When NiPd [R-3m] is calculated with r2SCAN, the colour CIELAB (L*) is 87, the colour CIELAB (a*) is 0.00, the colour CIELAB (b*) is 4 and the colour CIELAB (C*) is 4.
We ran r2SCAN+rVV10 with HSE06 band edges on the point defect N_Te in LaYTe3 [Cmcm] (4c lattice site at (0, 0.91, 0.25) in reduced coordinates) and found that its transition level above valence band (0/-1) is 0.02 eV and its transition level below conduction band (0/-1) is 0.55 eV.
When SnNb3(PO4)6 [R3] is calculated with PBEsol+U (remark: has imaginary modes), the electronic permittivity is 3.41, the refractive index is 1.85, the birefringence is 0.020, the reflectance below the gap is 0.088, the electronic polarisability is 52.0 Å³ per formula unit and the highest polar longitudinal frequency is 1224 cm-1.
When HgGa2O4 [Fd-3m] is calculated with r2SCAN+rVV10, the shear modulus is 49 GPa and the Young's modulus is 134 GPa.
We ran HSE12 on the point defect W_Mo in VTaMo2O10 [P4mm] (site fraction 1/4) and found that its net spin moment of the cell is 4 μB and its largest spin moment on one atom is 0.871 μB.
When Pb2Bi2Se5 [P-3m1] is calculated with r2SCAN+rVV10, the vibrational free energy (50 K) is 16 meV/atom, the vibrational free energy (100 K) is 8 meV/atom, the vibrational free energy (200 K) is -24 meV/atom, the vibrational free energy (298 K) is -68 meV/atom, the vibrational free energy (600 K) is -246 meV/atom and the vibrational free energy (1000 K) is -542 meV/atom.
We ran r2SCAN on CaAuZnAl2 [Imm2] and found that its formation energy is -0.48 eV per atom.
We ran r2SCAN+rVV10 on 2H-CrSe2 and found that its mean electron effective mass is 1.30 electron masses.
When HgPbCl6 [R-3] is calculated with PET-MAD-S 1.6+D3(BJ) (machine-learned potential), the elastic constant C44 is 5.48 GPa, the Poisson's ratio (Hill average) is 0.408, the longitudinal speed of sound in a polycrystal is 2.720 km/s, the transverse speed of sound in a polycrystal is 1.071 km/s and the elastic Debye temperature is 122.1 K.
We ran r2SCAN on Cu2(SO4)3 [R-3] and found that its elastic constant (C15) is -4.5 GPa.
When the neutral point defect Vac_Nb in Nb4Pt5Ge5 [P1] (28-atom cell, chemical potentials of the pure elements) is calculated with r2SCAN+rVV10, the formation energy is 3.79 eV.
When the point defect Lu_Ta in M'-type LuTaO4 is calculated with HSE06, the transition level above valence band (0/-1) is 1.18 eV, the transition level below conduction band (0/-1) is 4.57 eV, the transition level above valence band (-1/-2) is 1.46 eV and the transition level below conduction band (-1/-2) is 4.29 eV.
When MoCrFe [R-3m] is calculated with r2SCAN, the magnetisation is 0.41 T and the spin polarisation at Fermi level is -21 %.
We ran HSE06 on Ba2BiIrO6 [P-1] and found that its computed band gap is 1.23 eV.
We ran r2SCAN on KCO [I4/mmm] (remark: elastically unstable) and found that its elastic constant (C11) is 58.2 GPa, its elastic constant (C12) is 31.6 GPa, its elastic constant (C13) is 10.6 GPa, its elastic constant (C33) is 101 GPa, its elastic constant (C44) is -9.3 GPa and its elastic constant (C66) is 29.3 GPa.
We ran rev-vdW-DF2 on InGa3 [Pm-3m] and found that its formation energy is 0.04 eV per atom.
We ran PBEsol on Cs2MgPbSe3S [Cm] and found that its longitudinal speed of sound in a polycrystal is 2.633 km/s, its transverse speed of sound in a polycrystal is 1.459 km/s and its elastic Debye temperature is 152.9 K.
We ran PET-OMAD-S (machine-learned potential) on CaPbScIn [F-43m] and found that its lowest optical phonon at the zone centre (negative if imaginary) is 95.46 cm⁻¹.
When NbO [Pm-3m] is calculated with r2SCAN, the electron phonon coupling lambda is 0.52, the three lowest branches share of lambda is 28 %, the superconducting temperature is 2.4 K, the superconducting temperature anisotropic is 3.2 K, the superconducting temperature by McMillan's formula is 2.6 K and the superconducting temperature by Allen and Dynes formula is 2.7 K. In the lab, it shows a superconducting temperature of 1.2 K (NaCl-related, ordered vacancies).
When WTeSe [P63mc] is calculated with DD-RSH-CAM with spin-orbit coupling, the computed excess of the least direct gap over the band gap by DD-RSH-CAM is 0.30 eV.
When La2Pd4As3Te [P-4m2] is calculated with r2SCAN, the states at Fermi level with spin-orbit coupling is 0.48 per eV per atom.
When LuCuO3 [Pnma] is calculated with r2SCAN, the formation energy is -2.24 eV per atom.
We ran r2SCAN+rVV10 on Rb2Hg2SnI4 [I4/mmm] and found that its reflectance (450 nm) is 23 %, its reflectance (550 nm) is 28 %, its reflectance (633 nm) is 27 % and its reflectance (650 nm) is 26 %.
We ran MS-PBEl on the neutral point defect Vac_Al (site 2 of 3) in Ga2Al3BAs6 [Pm] (24-atom cell, chemical potentials of the pure elements) (remark: doubtful: it includes the strain energy of another functional's geometry) and found that its formation energy is 3.45 eV.